Computed values

Within DFT-r2SCAN, Ge4Ni4Zr3 (space group Immm) is found to have a DOS(E_F) of 0.28 per eV per atom.

Au4In3Ge (space group Pmm2) was studied in DFT-r2SCAN, where its DOS(E_F) equals 0.29 per eV per atom.

Pt2FeAl (space group Pmmm) was studied in DFT-r2SCAN, where its DOS(E_F) equals 0.47 per eV per atom.

Al2PdRu (space group P4/mmm) was studied in DFT-r2SCAN, where its DOS(E_F) equals 0.18 per eV per atom.

Within DFT-r2SCAN, Ti3N2 (space group P-3m1) is found to have a DOS(E_F) of 0.67 per eV per atom.

Bi5Mg7 (space group C2/m) was studied in r2SCAN+rVV10, where its DOS(E_F) equals 0.13 per eV per atom.

Within DFT-r2SCAN, AlPt9Ti2 (space group P4/mmm) is found to have a DOS(E_F) of 0.35 per eV per atom.

Mg3Pd3Sn (space group Cmmm) was studied in DFT-r2SCAN, where its DOS(E_F) equals 0.36 per eV per atom.